DFT results

Co11Pb3Si2 [P4/mmm] by DFT-LDA -> volume of the unit cell 194.1 Å³, number of formula units Z 1
Zr3V3C5N [P4/mmm] by r2SCAN meta-GGA -> volume of the unit cell (12 atoms) 134.0 Å³, volume per atom 11.17 Å³
CaWN3 [C2/m] by r2SCAN meta-GGA -> volume of the unit cell (Z = 4) 278.6 Å³
Ac2CoRu3B4 [C2] by r2SCAN meta-GGA -> volume of the unit cell 304.0 Å³, number of formula units Z 2
Y4HgSe2 [Cmcm] by r2SCAN+rVV10 -> volume of the unit cell 737.8 Å³, number of formula units Z 4, volume per atom 26.35 Å³
beta-GeS2 [P21/c] by DFT (PBEsol) -> volume of the unit cell 1293 Å³, number of atoms in the cell 48
Cd2Sn5Te8 [R-3m] by r2SCAN meta-GGA -> volume of the unit cell (hexagonal axes) 1510 Å³, number of formula units Z 3
VZnHgGa [Pmma] by r2SCAN meta-GGA -> volume of the unit cell 125.6 Å³, number of atoms in the cell 8
In4PAsBi2 [Amm2] by r2SCAN meta-GGA -> volume of the unit cell 518.9 Å³, number of formula units Z 2, volume per atom 32.43 Å³
Li5ReN4 [Pmmn] by r2SCAN+rVV10 -> volume of the unit cell (20 atoms) 212.6 Å³
LiC2N2Br [C2/m] by DFT (PBEsol) -> volume of the unit cell 193.8 Å³, number of atoms in the cell 12
NiRhAl3 [Cmcm] by HSE06 hybrid DFT -> volume of the unit cell (20 atoms) 263.1 Å³
orthorhombic Sr2Si by PET-MAD-S 1.6 (machine-learned potential) -> volume of the unit cell (Z = 4) 400.5 Å³, volume per atom 33.38 Å³
WMoP2I2 [P-6m2] by PBE+D3(BJ) -> volume of the unit cell (6 atoms) 116.7 Å³
Ag2PS3 [P312] by r2SCAN+D4 -> volume of the unit cell 255.4 Å³, number of atoms in the cell 12, volume per atom 21.28 Å³
ordered Sn0.75Si0.25O2 [Cmmm] by revPBE -> volume of the unit cell (24 atoms) 275.6 Å³
RaSrBr4 [R-3m] by r2SCAN+rVV10 -> volume of the unit cell (hexagonal axes, Z = 3) 659.2 Å³
BiMg2AlS5 [P3m1] by r2SCAN meta-GGA -> volume of the unit cell (9 atoms) 194.5 Å³
rutile MnF2 by DFT (PBE) -> volume of the unit cell 81.04 Å³, number of formula units Z 2
TlCuAsSe3 [P21/m] by r2SCAN+rVV10 -> volume of the unit cell (Z = 2) 287.6 Å³
Li2PbPuS4 [P2/m] by r2SCAN meta-GGA -> volume of the unit cell (8 atoms) 174.6 Å³
NiU3O10 [P-1] by r2SCAN+U -> volume of the unit cell 201.6 Å³, number of atoms in the cell 14
RbB4CN3 [C2/c] by r2SCAN meta-GGA -> volume of the unit cell 514.8 Å³, number of formula units Z 4
ZrNbAl6 [Cmmm] by DFT-LDA -> volume of the unit cell (Z = 2) 258.2 Å³
SrAgSn [P-62m] by HSE06 hybrid DFT -> volume of the unit cell (Z = 3) 244.7 Å³, volume per atom 27.18 Å³
Ge2Ti2Te5 [P-3m1] by rev-vdW-DF2 -> volume of the unit cell 232.5 Å³, number of formula units Z 1
Rb2NiH4 [I4/mmm] by r2SCAN meta-GGA -> volume of the unit cell (14 atoms) 277.5 Å³
chalcopyrite BeSnP2 by DFT (PBEsol) -> volume of the unit cell 312.3 Å³, number of formula units Z 4, volume per atom 19.52 Å³
SrCa2MgO4 [Cmmm] by DFT (PBEsol) -> volume of the unit cell (16 atoms) 212.1 Å³
KCr3O6 [C2/m] by r2SCAN+U -> volume of the unit cell (40 atoms) 474.0 Å³
Li2TiTe3 [C2/m] by r2SCAN+rVV10 -> volume of the unit cell (24 atoms) 579.6 Å³
Zr3NbC4 [Pm-3m] by r2SCAN meta-GGA -> volume of the unit cell (Z = 1) 100.5 Å³